First-principles data

Task: estimate the vdW-DF result for LiNbCl6 (lithium hexachloroniobate) (R-3).
Answer: cell volume V (hexagonal axes, 24 atoms) 605.6 Å³ and volume per atom 25.24 Å³

Task: estimate the GFN1-xTB (tight binding) result for hexagonal-diamond Ge (P63/mmc).
Answer: volume of the unit cell 97.39 Å³ and number of atoms in the cell 4

Task: estimate the LDA result for MoSiN2 (P3m1).
Answer: cell volume 40.70 Å³ and number of formula units Z 1

Q: What does PET-OMat-S (machine-learned potential) give for AlCuFeTi (F-43m)?
A: The cell volume V is 209.3 Å³, the number of formula units Z is 4 and the volume per atom is 13.08 Å³.

Task: estimate the PBEsol result for GaIn2N3 (P-3m1).
Answer: cell volume V (6 atoms) 69.08 Å³

Task: estimate the r2SCAN result for ZnAu4Mg2 (C2/m).
Answer: unit cell volume 258.4 Å³ and number of formula units Z 2

Task: estimate the r²SCAN+rVV10 result for cubic Laves phase Ni2Y.
Answer: conventional cell volume (Z = 8) 356.9 Å³ and volume per atom 14.87 Å³

Task: estimate the r2SCAN result for NiAl3 (nickel trialuminide) (Pmmm).
Answer: cell volume V (4 atoms) 54.99 Å³

Q: What does r2SCAN give for Ga4ScHfLa2 (P4/mmm)?
A: The volume of the conventional unit cell (Z = 1) is 177.5 Å³ and the volume per atom is 22.19 Å³.

Task: estimate the LDA result for WSTe (F-43m).
Answer: cell volume V 1025 Å³ and number of formula units Z 16

Q: What does HSEsol give for Ta2ZrO7 (Cm)?
A: The cell volume is 832.2 Å³ and the number of atoms in the cell is 60.

Task: estimate the MS-B86bl result for AlHf2 (I4/mcm).
Answer: cell volume V (12 atoms) 242.1 Å³

Q: What does r2SCAN give for Al5InLa5 (P-6m2)?
A: The volume of the conventional unit cell is 292.7 Å³ and the number of atoms in the cell is 11.

Task: estimate the MACE-MPA-0 (machine-learned potential) result for GaZnTaGe (I-4m2).
Answer: unit cell volume (8 atoms) 123.7 Å³

Q: What does r²SCAN+rVV10 give for CuTl2F4 (P21/c)?
A: The unit cell volume is 235.9 Å³, the number of atoms in the cell is 14 and the volume per atom is 16.85 Å³.

Q: What does PET-OMAD-S+D3(BJ) (machine-learned potential) give for Ge2SiN4 (Cc)?
A: The unit cell volume (Z = 4) is 295.6 Å³ and the volume per atom is 10.56 Å³.